Y3InO6 (space group R-3) was studied in r2SCAN meta-GGA, where its hole effective mass in the ab plane equals 2.9 m₀ and its hole effective mass along c equals 7.0 m₀. Within r2SCAN meta-GGA, CaScAuSe3 (space group P21/m) is found to have a calculated density of 6.278 g/cm^3, a mean nearest-neighbour distance of 2.716 Å, a unit-cell parameter a of 7.727 Å, a b-axis length of 3.943 Å, a length of lattice vector c of 9.342 Å and a conventional-cell β of 105.3 deg.